PtAuBiSn (P3m1)
functional: r²SCAN
cell volume V (4 atoms): 92.51 Å³

WO3 (P-421m, #113)
functional: GGA-PBEsol
cell volume V: 223.3 Å³
number of formula units Z: 4

Nb2Ru (P-3m1, #164)
functional: SCAN+rVV10
cell volume V (Z = 2): 96.92 Å³

Li2ZnSe2 (R3m)
functional: r²SCAN
cell volume V (hexagonal axes, 15 atoms): 303.4 Å³

NOF (P212121, #19)
functional: r2SCAN+rVV10
cell volume V: 160.6 Å³
number of formula units Z: 4
volume per atom: 13.38 Å³

W3Ir2Ni (P4/mmm, #123)
functional: LDA
cell volume V (6 atoms): 83.12 Å³
volume per atom: 13.85 Å³

K4NaCl5 (C2/m, #12)
functional: SevenNet-l3i5+D3(BJ) (machine-learned potential)
cell volume V: 574.2 Å³
number of formula units Z: 2
volume per atom: 28.71 Å³

Rb2NaLiTe2 (P-4m2, #115)
functional: PET-OMat-S (machine-learned potential)
cell volume V: 215.5 Å³
number of atoms in the cell: 6
volume per atom: 35.91 Å³

Fe2Co (Cmcm)
functional: GGA-PBEsol
cell volume V: 131.7 Å³
number of atoms in the cell: 12

Ta2CuZn (P4mm, #99)
functional: r²SCAN
cell volume V: 61.28 Å³
number of atoms in the cell: 4
volume per atom: 15.32 Å³

Li3AgHg2Si2Se8 (P1, #1)
functional: GGA-PBEsol
cell volume V: 385.6 Å³
number of formula units Z: 1

MgRu2O5 (C2/m)
functional: r²SCAN
cell volume V: 1645 Å³
number of formula units Z: 20

WPO5 (Pnma, #62)
functional: GGA-PBEsol
cell volume V (Z = 4): 397.0 Å³

Kr (Pm-3n, #223)
functional: rVV10
cell volume V: 358.2 Å³
number of atoms in the cell: 8
volume per atom: 44.78 Å³

Li2AgAlAs2 (I-42d, #122)
functional: r2SCAN+rVV10
cell volume V: 430.6 Å³
number of formula units Z: 4
volume per atom: 17.94 Å³

Si2ON2 (I4/m, #87)
functional: r²SCAN
cell volume V: 517.6 Å³
number of atoms in the cell: 40
volume per atom: 12.94 Å³

HfMo3C4 (Cmmm, #65)
functional: r2SCAN+D3(BJ)
cell volume V: 171.1 Å³
number of atoms in the cell: 16

LaYAgZn (P4mm, #99)
functional: SCAN+rVV10
remark: doubtful: the cell isn't fully relaxed
cell volume V (4 atoms): 97.91 Å³

RbAg(CN)3 (C222, #21)
functional: r²SCAN
cell volume V: 1168 Å³
number of atoms in the cell: 32

Pb6SnSSe6 (R3m)
functional: MACE-MPA-0 (machine-learned potential)
cell volume V (hexagonal axes): 1235 Å³
number of formula units Z: 3

Sn4Te3Se (Pm-3m)
functional: GGA-PBEsol
cell volume V: 238.4 Å³
number of formula units Z: 1

ScHfO3(OH) (P21/c, #14)
functional: r²SCAN
cell volume V: 282.5 Å³
number of formula units Z: 4
volume per atom: 10.09 Å³

Ca5CdO6 (Cm)
functional: GGA-PBEsol
cell volume V: 381.1 Å³
number of formula units Z: 2
volume per atom: 15.88 Å³

MgCoTe2 (P-4m2, #115)
functional: revPBE
remark: not the ground state; doubtful
cell volume V: 127.5 Å³
number of formula units Z: 1